hcp elemental cadmium in P6<sub>3</sub>/mmc, No. 194 was studied in PW91, where its unit cell volume equals 44.26 Å³ and its number of atoms in the cell equals 2.
Within rev-vdW-DF2, SnGe<sub>3</sub>Se<sub>4</sub> in Pm, No. 6 is found to have a unit cell volume of 196.3 Å³, a number of formula units Z of 1 and a volume per atom of 24.54 Å³.